Simulation summary

Formula  Symmetry  Functional  Cell volume V (Z = 8) [Å³]  Volume per atom [Å³]
CrF3  I4132  r2SCAN+U  585.3  18.29